Crystal	Space group	Theory	Result
intermetallic Sc2Ag3	No. 139	r2SCAN meta-GGA	volume of the unit cell (Z = 2) 191.4 Å³
intermetallic TaMoRu3Rh3	No. 187	OFR2	volume of the unit cell 112.6 Å³; number of formula units Z 1
cesium potassium tantalum oxide (CsKTa2O6)	No. 225	DFT-LDA	cell volume 514.3 Å³; number of formula units Z 4
MgLi2C2O6	No. 166	HSE06 hybrid DFT	volume of the unit cell (hexagonal axes) 333.0 Å³; number of formula units Z 3; volume per atom 10.09 Å³
CuPt-ordered AlGaAs2	No. 160	GFN1-xTB (tight binding)	cell volume (hexagonal axes) 273.9 Å³; number of formula units Z 3; volume per atom 22.82 Å³
Fe4Co6AlGa	I4/mmm	DFT (PBE)	unit cell volume 279.2 Å³; number of atoms in the cell 24
vanadium manganese phosphide (VMn2P12)	No. 15	DFT (PBE)	volume of the unit cell (60 atoms) 871.2 Å³; volume per atom 14.52 Å³
Sb4SeTe5	No. 12	rVV10	unit cell volume 663.9 Å³; number of atoms in the cell 20
magnesium nickel scandium oxide (Mg10Ni5Sc4O21)	No. 12	HSE06 hybrid DFT	cell volume V 799.2 Å³; number of formula units Z 2; volume per atom 9.990 Å³
hafnium lead carbide (Hf6Pb3C4)	No. 194	r2SCAN meta-GGA	unit cell volume (Z = 2) 459.9 Å³
intermetallic Nb4Cr	No. 87	PET-OMat-S (machine-learned potential)	conventional cell volume (10 atoms) 170.0 Å³
Ge3SeTe2	No. 12	r2SCAN meta-GGA	unit cell volume (Z = 4) 601.2 Å³; volume per atom 25.05 Å³